First-principles data

inverse perovskite Ti3InN was studied in r2SCAN+rVV10, where its total spin moment per formula unit equals 0.00 μB.
CuCd2GaTe4 (copper cadmium gallium telluride) in I-42m, no. 121 was studied in HSE06 hybrid DFT, where its total spin moment equals 0.00 μB/formula unit.
Within r2SCANh, BaErAgS3 (barium erbium silver sulfide) in C2/m, no. 12 (remark: 4f moments left out) is found to have a total magnetic moment of 0.00 μB/formula unit.
Within r2SCAN meta-GGA, intermetallic Sc2HfTi6 in P6/mmm, no. 191 is found to have a net moment of 0.00 μB per formula unit.
Ba2PtNiO6 in Fm-3m was studied in PBEsol+SOC, where its total spin moment equals 3.48 μB/formula unit.
intermetallic FeCoNi4 in Pm, no. 6 was studied in DFT (PBEsol) (remark: another spin order may be lower), where its total magnetic moment equals 6.83 μB/formula unit.
Within r2SCAN meta-GGA, Ra2BaTiO5 (radium barium titanium oxide) in Ima2, no. 46 is found to have a magnetic moment per formula unit of 0.00 μB.
Within r2SCAN meta-GGA, Cs2CaV2O7 (cesium calcium vanadium oxide) in I4/mmm, no. 139 is found to have a magnetic moment per formula unit of 0.00 μB.